Simulation summary

- Cu2GeTe3 in Cc: r2SCAN+rVV10 normalized first moment of the occupied Te 5s projected density of states about E_F -12.04 eV, electron occupation of the 5p subshell per tellurium atom 4.4, normalized first moment of the occupied Te 5p projected density of states about E_F -3.66 eV
- FeNbMo₂Se₈ in Pmm2: r2SCAN+rVV10 normalized first moment of the occupied Se 4p projected density of states about E_F -3.52 eV
- Y₈Bi₃AsTe₄ in R3̄m: r2SCAN+rVV10 normalized first moment of the occupied As 4s projected density of states about E_F -11.42 eV, electron occupation of the 4p subshell per arsenic atom 4.0, normalized first moment of the occupied As 4p projected density of states about E_F -3.39 eV, electron occupation of the 5s subshell per tellurium atom 1.6, normalized first moment of the occupied Te 5s projected density of states about E_F -12.72 eV, electron occupation of the 5p subshell per tellurium atom 4.6
- Sn₃SeS₃ in Cmcm: r2SCAN+rVV10 normalized first moment of the occupied S 3p projected density of states about E_F -3.75 eV
- ZrSnSe2 in R-3m: r2SCAN+rVV10 normalized first moment of the occupied Se 4p projected density of states about E_F -3.69 eV
- K₃TlMn₂Cl₉ in P3̄m1: r2SCAN+U+rVV10 normalized first moment of the occupied Mn 3d projected density of states about E_F -3.32 eV, electron occupation of the 3p subshell per chlorine atom 5.6, normalized first moment of the occupied Cl 3p projected density of states about E_F -2.65 eV
- BiCuSnTe₃ in P2₁/m: r2SCAN+rVV10 normalized first moment of the occupied Sn 5s projected density of states about E_F -6.63 eV, electron occupation of the 5p subshell per tin atom 2.0, electron occupation of the 5s subshell per tellurium atom 1.8, normalized first moment of the occupied Te 5s projected density of states about E_F -11.54 eV, electron occupation of the 5p subshell per tellurium atom 4.4, normalized first moment of the occupied Te 5p projected density of states about E_F -3.06 eV
- Cu₃SbS₄ in Pmn2₁: DFT-r2SCAN normalized first moment of the occupied S 3p projected density of states about E_F -4.50 eV
- Ga₂GeBi in I4̄2d: r2SCAN+rVV10 normalized first moment of the occupied Ge 4p projected density of states about E_F -2.60 eV, electron occupation of the 6s subshell per bismuth atom 1.6, normalized first moment of the occupied Bi 6s projected density of states about E_F -10.64 eV, electron occupation of the 6p subshell per bismuth atom 3.1, normalized first moment of the occupied Bi 6p projected density of states about E_F -2.23 eV
- AgAsSe₂ in P4mm: DFT-r2SCAN normalized first moment of the occupied Se 4p projected density of states about E_F -3.28 eV